DFT results

CdMnCrO4 in P4122; r²SCAN+U; total spin moment per formula unit: 0.00 μB
KMn2PS in I4mm; r2SCAN; total spin moment per formula unit: 0.00 μB
Rb2VBr2I4 in I4/mmm; r2SCAN (remark: another spin order may be lower); total spin moment per formula unit: 1.00 μB
spinel GeFe2O4; PBE (remark: other calculations of this phase find no net moment); total spin moment per formula unit: 8.00 μB
CoNi5Ti in I4mm; PBEsol (remark: another spin order may be lower); total spin moment per formula unit: 3.83 μB
Co4Be3P in Im-3m; r2SCAN; total spin moment per formula unit: 0.00 μB
Sc2GeO5 in C2/c; r²SCAN+rVV10; total spin moment per formula unit: 0.00 μB
Rb3ScAs2 in Ibam; r2SCAN; total spin moment per formula unit: 0.00 μB
Hf2Br3Cl3 in P-62m; r²SCAN+rVV10; total spin moment per formula unit: 0.00 μB
YMgGeCl in P3m1; r2SCAN; total spin moment per formula unit: 0.00 μB
Ba2Sr5 in C2/c; r2SCAN; total spin moment per formula unit: 0.22 μB
delta-Y2S3 in P21/m; r2SCAN; total spin moment per formula unit: 0.00 μB